First-principles data

When TlPbZrTaO6 [R3m] (element: Zr) is calculated with harmonic phonons in HSE06 (as a correction to r2SCAN's), the lowest ω_opt(Γ) from HSE06 (< 0 if imaginary) is -16 1/cm, the ω_max(Γ) (HSE06, no LO-TO splitting) is 853 1/cm, the lowest phonon frequency at cell-doubling wavevectors (HSE06, negative if imaginary) is -1 1/cm, the frequency of the most unstable phonon mode in HSE06 (negative, or 0 if all modes are stable) is -16 1/cm and the maximum phonon frequency (HSE06) is 854 1/cm. We ran r²SCAN on MgSi2B12 [#62] and found that its electron effective mass along b is 0.49 m_e, its me*[100] is 0.90 m_e and its effective mass of electrons along the crystallographic c axis is 1.1 m_e. We ran r²SCAN on a neutral Ti vacancy (6-fold site) in BaTi2AlO6 [Cm] (30-atom cell) and found that its max. displacement of host atoms is 0.412 Å. When Y2Zn3In3 [Pmmm] is calculated with r²SCAN, the second-order elastic constant C44 is 55.7 GPa, the second-order elastic constant C55 is 50.6 GPa and the second-order elastic constant C66 is 49.5 GPa.